crystal, space group, method, CIE L*, a* (CIELAB colour), b* coordinate in CIELAB colour space, C*
Y8Pt3AsTe4, R-3m, r2SCAN+rVV10, 61, -6, -10, 12
In3Te4, C2/m, r2SCAN+rVV10, 69, 1, 0.00, 1
BaCa2IrO5, Immm, DFT (r2SCAN), 43, 14, -1, 14
Ir2VGa, I4/mmm, DFT (r2SCAN), 80, 0.00, -4, 4
Ca5Ge2Si, I4/mcm, DFT (r2SCAN), 76, -8, -3, 8
Zr2Ti5Co2Pd, P4/mbm, DFT (r2SCAN), 79, 1, 2, 2
Ca3In8, C2/m, DFT (r2SCAN), 86, 0.00, 0.00, 1
Cs2In7Bi, P-4m2, DFT (r2SCAN), 78, 4, 4, 5
YCuGa3, I-4m2, DFT (r2SCAN), 78, 1, 0.00, 1
Nb4W5, I4/mmm, DFT (r2SCAN), 80, 2, 2, 3
LuSn2, Cmcm, DFT (r2SCAN), 80, 1, 3, 3
YbFe2Si2, I4/mmm, DFT (r2SCAN), 74, 2, 9, 9
Rh2CrAl, Fm-3m, DFT (r2SCAN), 81, -1, 6, 6
MgIn4Sn5, P4/mmm, DFT (r2SCAN), 94, 1, -1, 1
Ac2GeTe, R-3m, r2SCAN+rVV10, 60, 4, -7, 8
MgAgGa, I4mm, DFT (r2SCAN), 85, 3, -6, 7
Y3Se4, C2/m, r2SCAN+rVV10, 45, -2, -13, 13
Y2Co2AlSn3, Cm, DFT (r2SCAN), 76, 1, 0.00, 1
Nb4CoAs, P4/mcc, DFT (r2SCAN), 81, 0.00, 2, 2
Sc5PtAg4, P4/mmm, DFT (r2SCAN), 67, 10, 5, 11
Ti2Pd5Pt5, C2/m, DFT (r2SCAN), 85, 0.00, -1, 1
Rh2NbGe, I4/mmm, DFT (r2SCAN), 77, 1, -1, 2
MgAuAl2, Cmcm, DFT (r2SCAN), 82, 0.00, -2, 2
Y2MgNi3Ge4, P-4m2, DFT (r2SCAN), 73, 0.00, 1, 1
ScZr3Ru4, R-3m, DFT (r2SCAN), 75, 3, 2, 4
La3Ni7Pd2, R-3m, DFT (r2SCAN), 80, -1, 3, 3
Ir2AgZn9, P4/mmm, DFT (r2SCAN), 83, 1, 10, 10
Sr2Ir2Sn, C2/c, DFT (r2SCAN), 73, 0.00, 0.00, 0.00
Sr2RhCu3Sn4, P-4m2, DFT (r2SCAN), 79, 6, 13, 14
DyRhZn, Pnma, DFT (r2SCAN), 79, 0.00, 1, 1
NiIr5Ga4, P4/mmm, DFT (r2SCAN), 78, 0.00, 2, 2
Ca2PtAu2, C2/m, DFT (r2SCAN), 73, 0.00, -1, 1